Computed values

| formula | symmetry | system | theory | remark | defect formation enthalpy with the Fermi energy at midgap [eV] |
|---|---|---|---|---|---|
| Cs2I4O11 | P2_1/c | vacancy on the Cs sublattice (V_Cs), 4e (0.12, 0.25, 0.06), μ_i from equilibrium with the host's decomposition phases | r²SCAN with HSE06 band edges | - | 0.31 |
| Ir3Ta2MgSb3 | Cc | As-on-Sb substitution (As_Sb), lattice site 4a (0.27 0.42 0.75), growth environment most favourable for its incorporation | r²SCAN with HSE06 band edges | - | 0.30 |
| RhSr2SbO6 | P2_1/c | Sr-on-Rh antisite defect (Sr_Rh), Δμ at the growth limit of lowest defect ΔH_f | r²SCAN with HSE06 band edges | further charges may be stable | 1.51 |
| CuNa2H3 | Cmce | interstitial Cu (Cu_i), host decomposition products as atomic reservoirs | r²SCAN with HSE06 band edges | - | 1.91 |
| sillenite-type bismuth silicon oxide | - | Eu-on-Bi substitution (Eu_Bi), Δμ at the growth limit of lowest defect ΔH_f | r²SCAN with HSE06 band edges | - | 0.72 |
| ZnBa2Sb2 | Ibam | vacancy on the Sb sublattice (V_Sb), Δμ at the growth limit of lowest defect ΔH_f | r²SCAN+rVV10 with HSE06 band edges | further charges may be stable | 1.50 |
| zirconium disulfide (ZrS2) | R-3m | Hf-on-Zr substitution (Hf_Zr), Δμ at the growth limit of lowest defect ΔH_f | r²SCAN+rVV10 with HSE06 band edges | - | 0.00 |
| Ti3Zn2O8 | P4_332 | Ti-on-Zn antisite defect (Ti_Zn), Δμ at the growth limit of lowest defect ΔH_f | r²SCAN with HSE06 band edges | further charges may be stable | -2.04 |
| corundum-type Nb2Mg4O9 | - | interstitial O (O_i), Δμ at the growth limit of lowest defect ΔH_f | r²SCAN with HSE06 band edges | - | 2.85 |
| calcium pyrotantalate (Ca2Ta2O7) | C2/m | Nd-on-Ca substitution (Nd_Ca), Δμ at the growth limit of lowest defect ΔH_f | r²SCAN with HSE06 band edges | - | -0.84 |
| Pb3GeO5 | P2_1 | vanadium-on-Ge substitution, Δμ at the growth limit of lowest defect ΔH_f | r²SCAN with HSE06 band edges | further charges may be stable | -0.33 |
| Sr2BaO3 | P-3m1 | vacancy on the Ba sublattice (V_Ba), Δμ at the growth limit of lowest defect ΔH_f | r²SCAN with HSE06 band edges | further charges may be stable | 0.13 |